DFT results

tetragonal YSi3 (I4/mmm); DFT (r2SCAN); volume of the conventional unit cell (32 atoms): 565.1 Å³
rhombohedral InBiS2 (R-3m); DFT (r2SCAN); cell volume (hexagonal axes): 309.2 Å³; number of formula units Z: 3
triclinic Ag2TiF8 (P1); r²SCAN+U; conventional cell volume: 191.2 Å³; number of atoms in the cell: 11
rhombohedral ScZr4Te8 (R-3m); DFT (r2SCAN); volume of the conventional unit cell (hexagonal axes, 39 atoms): 1166 Å³
InGa2P3 (Imm2); PET-MAD-S 1.6 (machine-learned potential); cell volume (12 atoms): 263.2 Å³
orthorhombic Hf2ZrN4 (Cmcm); DFT (r2SCAN); unit cell volume: 333.5 Å³; number of atoms in the cell: 28; volume per atom: 11.91 Å³
Mg35Se (Cm); DFT (r2SCAN); volume of the conventional unit cell: 1622 Å³; number of atoms in the cell: 72
Cd2OTe (I-42d); DFT (PBEsol); volume of the unit cell: 370.2 Å³; number of atoms in the cell: 16; volume per atom: 23.14 Å³
orthorhombic GdLuAcO3N (Pnma); DFT (r2SCAN); cell volume V: 415.0 Å³; number of formula units Z: 4
hexagonal Y8CuIn3 (P63mc); DFT (r2SCAN); unit cell volume (24 atoms): 665.3 Å³; volume per atom: 27.72 Å³
cubic Zr2Pt6B (Fm-3m); OFR2; unit cell volume: 557.9 Å³; number of formula units Z: 4
cubic RuRhInSn (F-43m); PET-OMat-S (machine-learned potential); unit-cell volume: 271.8 Å³; number of formula units Z: 4
cubic Ni2CoSn (F-43m); BEEF-vdW; cell volume V (16 atoms): 212.2 Å³
AgAl4 (R-3m); r²SCAN+rVV10; unit cell volume (hexagonal axes, 15 atoms): 241.2 Å³
rock-salt LaAs (Fm-3m); DFT (PBEsol); unit cell volume: 228.1 Å³; number of formula units Z: 4; volume per atom: 28.51 Å³
monoclinic Y8Co3CuS4 (Cm); DFT (PBEsol); cell volume V: 645.6 Å³; number of formula units Z: 2
zinc-blende CuCl (F-43m); PBE+D3; volume of the unit cell (Z = 4): 151.9 Å³; volume per atom: 18.99 Å³
triclinic KMg2FeAlSi3O12 (P1); r²SCAN+U; unit-cell volume (Z = 1): 242.8 Å³
tetragonal La2CuO2 (I4/mmm); DFT (r2SCAN); volume of the conventional unit cell: 212.6 Å³; number of atoms in the cell: 10
half-Heusler MgPdSb (F-43m); r²SCAN+rVV10; volume of the conventional unit cell (Z = 4): 246.7 Å³
RhAuCd4 (P4/mmm); DFT (r2SCAN); cell volume V: 132.3 Å³; number of formula units Z: 1
Zn6Ta3VO16 (Cm); DFT (r2SCAN); unit-cell volume (Z = 2): 617.2 Å³
tetragonal Zr3Au2In (P4/mmm); r²SCAN-L; unit-cell volume: 123.3 Å³; number of formula units Z: 1
trigonal GeSiCSn (P3m1); PET-OMat-S (machine-learned potential); cell volume (Z = 3): 216.6 Å³